We ran DFT-r2SCAN on La3Rh9P2 (P-3m1) and found that its La 5d electron count per atom (filled states) is 2.1, its La 5d-band center vs. E_F (occupied states) is -2.61 eV, its La 4f electron count per atom (filled states) is 0.2, its La 4f-band center vs. E_F (occupied states) is -1.95 eV, its Rh 4d electron count per atom (filled states) is 8.3 and its Rh 4d-band center vs. E_F (occupied states) is -2.28 eV.